Simulation summary

With DD-r2SCANH, we obtain for LiHo3GeS7 in P63, #173 (remark: 4f levels left out) an energy by which the lowest direct gap exceeds the band gap with the DD-r2SCANH functional of 0.03 eV.
Calculations on NaSi3As3 in Cmc21, #36 with DD-r2SCANH with spin-orbit coupling yield an energy by which the lowest direct gap exceeds the band gap with the DD-r2SCANH functional of 0.21 eV.
Calculations on BiSb3S6 in Pmn21, #31 with DD-r2SCANH with spin-orbit coupling yield an energy by which the lowest direct gap exceeds the band gap with the DD-r2SCANH functional of 0.02 eV.
Calculations on Ra4Ba2Hf5TiO18 in P-3m1, #164 with DD-r2SCANH with spin-orbit coupling yield an energy by which the lowest direct gap exceeds the band gap with the DD-r2SCANH functional of 0.00 eV.
Calculations on BeO (beryllium monoxide) in Pnma, #62 with DD-r2SCANH yield an energy by which the lowest direct gap exceeds the band gap with the DD-r2SCANH functional of 0.06 eV.
With DD-r2SCANH with spin-orbit coupling, we obtain for Na2In2GeS6 in Cc an energy by which the lowest direct gap exceeds the band gap with the DD-r2SCANH functional of 0.00 eV.
Calculations on ZnGaAlO4 in Imma with DD-r2SCANH with spin-orbit coupling yield an energy by which the lowest direct gap exceeds the band gap with the DD-r2SCANH functional of 0.08 eV.
Calculations on AuCl (aurous chloride) in P3221, #154 with DD-r2SCANH with spin-orbit coupling yield an energy by which the lowest direct gap exceeds the band gap with the DD-r2SCANH functional of 0.18 eV.
With DD-r2SCANH, we obtain for beta-diboron trioxide in Cmc21, #36 an energy by which the lowest direct gap exceeds the band gap with the DD-r2SCANH functional of 0.23 eV.
With DD-r2SCANH with spin-orbit coupling, we obtain for Nb3TeBr4Cl3 in P3m1 an energy by which the lowest direct gap exceeds the band gap with the DD-r2SCANH functional of 0.00 eV.
Calculations on TlNbB2O6 in Pna21 with DD-r2SCANH with spin-orbit coupling yield an energy by which the lowest direct gap exceeds the band gap with the DD-r2SCANH functional of 0.06 eV.